{"formula": "monoclinic MnSc2CrO6", "sg": "P2_1/c, monoclinic", "xc": "r2SCAN+U and HSE06", "maximum polar-mode LO frequency ω_LO [cm-1]": 782}
{"formula": "orthorhombic BiScO4", "sg": "Cmmm, orthorhombic", "xc": "r²SCAN", "maximum polar-mode LO frequency ω_LO [cm-1]": 709}
{"formula": "monoclinic Cu2CdGeSe2S2", "sg": "C2, monoclinic", "xc": "r²SCAN", "maximum polar-mode LO frequency ω_LO [cm-1]": 368}
{"formula": "cubic Cr3B7O13Cl boracite", "xc": "r2SCAN+U and HSE06", "maximum polar-mode LO frequency ω_LO [cm-1]": 1261}
{"formula": "CsHgBr3", "sg": "P3121", "xc": "r2SCAN and r2SCAN+rVV10", "maximum polar-mode LO frequency ω_LO [cm-1]": 219}
{"formula": "Ba4TiSb4", "sg": "P42/nmc", "xc": "r2SCAN and r2SCAN+rVV10", "maximum polar-mode LO frequency ω_LO [cm-1]": 269}
{"formula": "Ba3SrCa2Te6", "sg": "C2/m", "xc": "r2SCAN and r2SCAN+rVV10", "maximum polar-mode LO frequency ω_LO [cm-1]": 194}